PbS in Cmcm was studied in r²SCAN+rVV10, where its exfoliation energy equals 28.9 meV/Å² and its exfoliation energy without the dispersion term equals 12.1 meV/Å². Within r²SCAN+rVV10, Ti3TeS8 in R-3m is found to have an exfoliation energy of 17.2 meV/Å², an exfoliation energy of 62 meV/atom and an exfoliation energy from a better stacking of 19.4 meV/Å². MnSb2F12 in P-1 was studied in r²SCAN+rVV10, where its exfoliation energy equals 18.0 meV/Å². Within r²SCAN+rVV10, SiP in P-3m1 is found to have an exfoliation energy of 15.8 meV/Å², an exfoliation energy of 43 meV/atom, an exfoliation energy from a better stacking of 17.6 meV/Å² and a layer ionisation energy of 6.14 eV. Within r²SCAN+U+rVV10, MnW2Cl10 in C2/c is found to have an exfoliation energy of 12.2 meV/Å², an exfoliation energy of 52 meV/atom and an exfoliation energy from a better stacking of 12.7 meV/Å². TiOS in P2_1/m was studied in r²SCAN+rVV10, where its exfoliation energy equals 16.3 meV/Å², its exfoliation energy equals 48 meV/atom, its exfoliation energy from a better stacking equals 18.5 meV/Å², its layer ionisation energy equals 6.33 eV and its layer electron affinity equals 5.41 eV. CrOF in Pmmn was studied in r²SCAN+U+rVV10, where its exfoliation energy equals 26.7 meV/Å², its exfoliation energy equals 52 meV/atom, its layer ionisation energy equals 7.39 eV, its layer electron affinity equals 4.92 eV and its layer net moment equals 3 μB per formula unit. Within r²SCAN+rVV10, NaICl4 in C2/c is found to have an exfoliation energy of 6.7 meV/Å², an exfoliation energy of 28 meV/atom, an exfoliation energy without relaxing the layer of 9.1 meV/Å² and an exfoliation energy from a better stacking of 7.1 meV/Å². Within r²SCAN+U+rVV10, NiO2 in P6_3/mmc is found to have an exfoliation energy of 14.4 meV/Å², an exfoliation energy of 32 meV/atom, an exfoliation energy from a better stacking of 22.6 meV/Å² and a layer ionisation energy of 9.15 eV. Within r²SCAN+rVV10, NiRhTe4 in P2/m is found to have an exfoliation energy of 39.5 meV/Å², an exfoliation energy of 175 meV/atom, a layer states at Fermi level of 0.33 per eV per atom, a layer work function of 5.02 eV and a layer thickness between outermost nuclei of 2.95 Å. ordered SnSe0.5S0.5 in Pmc2_1 was studied in r²SCAN+rVV10, where its exfoliation energy equals 32.1 meV/Å², its exfoliation energy equals 147 meV/atom and its layer step in vacuum level equals 0.01 eV. LiPuI4 in P2/m was studied in r²SCAN+rVV10, where its exfoliation energy equals 11.8 meV/Å², its exfoliation energy equals 65 meV/atom, its layer ionisation energy equals 6.10 eV and its layer electron affinity equals 5.09 eV. In2ZrSe3 in P2_1/m was studied in r²SCAN+rVV10, where its exfoliation energy equals 29.7 meV/Å², its exfoliation energy equals 89 meV/atom, its layer ionisation energy equals 4.85 eV, its layer electron affinity equals 3.88 eV and its layer thickness between outermost nuclei equals 8.68 Å.